Simulation summary

According to r²SCAN, NiZrP<sub>2</sub> (space group No. 129) has a magnetic moment of 0.00 μB/formula unit.